Calculated properties

PaLa3O7 in Cmcm was studied in r²SCAN+rVV10 (remark: or more), where its electron mass in the heaviest direction equals 50 mₑ.